At the DFT-PBEsol level, RhPt5 intermetallic (C2/m, No. 12) (+3.6% uniaxial strain along [100], other dimensions held) shows a lowest q = 0 optical phonon frequency ν_opt (minus sign if imaginary) of 79.45 cm⁻¹.
According to MACE-MPA-0 (machine-learned potential), NiAu2Si (nickel gold silicide) (I4/mmm, No. 139) has a lowest q = 0 optical phonon frequency ν_opt (minus sign if imaginary) of -116.2 cm⁻¹.
According to PET-MAD-S 1.6+D3(BJ) (machine-learned potential), indium arsenide (Pa-3, No. 205) has a lowest q = 0 optical phonon frequency ν_opt (minus sign if imaginary) of 51.04 cm⁻¹.
According to DFT-HSE06, Ti2AlSiGe (Imm2) (on the lattice of Hf2AlSiGe) has a lowest q = 0 optical phonon frequency ν_opt (minus sign if imaginary) of 66.64 cm⁻¹.
According to HSE06+D3, alpha-krypton difluoride (I4/mmm, No. 139) (at 1 GPa) has a lowest q = 0 optical phonon frequency ν_opt (minus sign if imaginary) of 138.7 cm⁻¹.
At the MACE-MPA-0 (machine-learned potential) level, PbGeTe4 (I422) (+1% biaxial strain in the (001) plane) shows a lowest q = 0 optical phonon frequency ν_opt (minus sign if imaginary) of -101.9 cm⁻¹.
According to DFT-r2SCAN, PdMnO2 (R-3m) has a lowest q = 0 optical phonon frequency ν_opt (minus sign if imaginary) of 134.7 cm⁻¹.
According to vdW-DF2, TaPd2Ni intermetallic (P4/mmm, No. 123) (-3.6% biaxial strain in the (001) plane, other dimensions held) has a lowest q = 0 optical phonon frequency ν_opt (minus sign if imaginary) of 103.9 cm⁻¹.
According to PET-OMat-S+D3(BJ) (machine-learned potential), α-Bi2SeO5 (Aem2, No. 39) (+1.6% biaxial strain in the (100) plane, other dimensions held) has a lowest q = 0 optical phonon frequency ν_opt (minus sign if imaginary) of -36.95 cm⁻¹.
At the DFT-r2SCAN level, CsAcO2 (P63/mmc) shows a lowest q = 0 optical phonon frequency ν_opt (minus sign if imaginary) of 25.05 cm⁻¹, a ⟨ε∞⟩ of 3.704 and a long-wavelength refractive index n∞ averaged over polarisation directions of 1.925.
At the DFT-PBEsol level, Ga3In2BP6 (Pmm2, No. 25) shows a lowest q = 0 optical phonon frequency ν_opt (minus sign if imaginary) of 48.44 cm⁻¹, a mean κ_lat (T = 300 K) of 14.20 W/m-K and an isotropic average of the lattice thermal conductivity tensor at room temperature in the absence of isotopic disorder of 14.50 W/m-K.
At the MACE-MPA-0 (machine-learned potential) level, Ta2TiGe2Si4 (C222, No. 21) shows a lowest q = 0 optical phonon frequency ν_opt (minus sign if imaginary) of 112.2 cm⁻¹.
According to DFT-r2SCAN, orthorhombic palladium monosilicide (-2% biaxial strain in the (001) plane) has a lowest q = 0 optical phonon frequency ν_opt (minus sign if imaginary) of 96.77 cm⁻¹.
According to DFT-HSE06, Mo6GeSi (Pm-3) has a lowest q = 0 optical phonon frequency ν_opt (minus sign if imaginary) of 144.2 cm⁻¹.
According to r²SCAN+rVV10, HgSnSe (mercury tin selenide) (Cmme, No. 67) (+2% biaxial strain in the (001) plane) has a lowest q = 0 optical phonon frequency ν_opt (minus sign if imaginary) of -66.31 cm⁻¹.
According to DFT-r2SCAN, MgHg2Zn3S6 (magnesium mercury zinc sulfide) (P3m1, No. 156) has a lowest q = 0 optical phonon frequency ν_opt (minus sign if imaginary) of 20.47 cm⁻¹.